DFT results

Calculations on tungsten dioxide (P42/mnm, tetragonal) with hybrid DFT (HSE06) yield a calculated gap of one spin of 4.95 eV.
Calculations on RbMgRu2O8 (P-3, trigonal) with hybrid DFT (HSE06) yield a calculated gap of one spin of 3.86 eV.
With hybrid DFT (HSE06), we obtain for Ca3MoN3 (P63/m, hexagonal) a calculated gap of one spin of 2.38 eV.
With hybrid DFT (HSE06), we obtain for La4Pt6O19 (I23) a calculated gap of one spin of 3.71 eV.
With hybrid DFT (HSE06), we obtain for Tl2AgPdCl6 (I4/m) a calculated gap of one spin of 1.62 eV.
With hybrid DFT (HSE06), we obtain for Rb6NbI12 (R-3, rhombohedral) a calculated gap of one spin of 1.38 eV.
Calculations on CrRhO4 (Cmmm, orthorhombic) with hybrid DFT (HSE06) yield a calculated gap of one spin of 2.53 eV.
With hybrid DFT (HSE06), we obtain for YAm3N4 (Cmmm, orthorhombic) a calculated gap of one spin of 1.86 eV.
Calculations on AgCu2PdCl6 (R-3) with hybrid DFT (HSE06) yield a calculated gap of one spin of 1.60 eV.
Calculations on Ag3F4 (P63/m, hexagonal) with hybrid DFT (HSE06) yield a calculated gap of one spin of 2.83 eV.
Calculations on LiTl3Mn2Br9 (P-3m1) with hybrid DFT (HSE06) yield a calculated gap of one spin of 4.29 eV.
With hybrid DFT (HSE06), we obtain for Ba4LaMn3O12 (R-3m) a calculated gap of one spin of 3.79 eV.
With hybrid DFT (HSE06), we obtain for Rb3KHg2F9 (P-3m1, trigonal) a calculated gap of one spin of 4.39 eV.
With hybrid DFT (HSE06), we obtain for K2PaU3O12 (R-3m, rhombohedral) a calculated gap of one spin of 3.54 eV.
Calculations on BiMn2PtO8 (Cmmm, orthorhombic) with hybrid DFT (HSE06) yield a calculated gap of one spin of 1.64 eV.
With hybrid DFT (HSE06), we obtain for TlSrMn2Br8 (P-3, trigonal) a calculated gap of one spin of 5.44 eV.
With hybrid DFT (HSE06), we obtain for LiMn2ZrSe6 (P-3m1, trigonal) a calculated gap of one spin of 0.85 eV.
With hybrid DFT (HSE06), we obtain for NaAl2Br8 (C2/m, monoclinic) a calculated gap of one spin of 5.43 eV.
With hybrid DFT (HSE06), we obtain for BaGdO3 (R-3c, rhombohedral) a calculated gap of one spin of 6.97 eV.
With hybrid DFT (HSE06), we obtain for MnAsTe (P21/c, monoclinic) a calculated gap of one spin of 1.27 eV.
With hybrid DFT (HSE06), we obtain for Ag4CuCl7 (Cm, monoclinic) a calculated gap of one spin of 3.57 eV.
With hybrid DFT (HSE06), we obtain for MnTi4Se8 (C2/m, monoclinic) a calculated gap of one spin of 0.45 eV.